Crystal	Symmetry	Case	Functional	Result
CuNCO	P21/m	+1.5% biaxial strain in the (001) plane, other dimensions held	LDA	calculated direct band gap 3.210 eV
monoclinic KB5O7(OH)2	P2_1/c, No. 14	-	r2SCAN	elastic stiffness C11 46.3 GPa; elastic stiffness C12 48.5 GPa; elastic stiffness C13 17.0 GPa; elastic stiffness C22 74.1 GPa; elastic stiffness C23 10.0 GPa; elastic stiffness C33 70.0 GPa
hexagonal MoTe2 (0001)/hexagonal BN (0001) heterojunction	-	-	r2SCAN+rVV10 with HSE06 band edges	valence band offset E_v(MoTe2) − E_v(BN) 1.86 eV; conduction band offset E_c(MoTe2) − E_c(BN) -2.45 eV
rhombohedral CoCu5Sn6	R-3, No. 148	-	PBEsol	bulk modulus B 100 GPa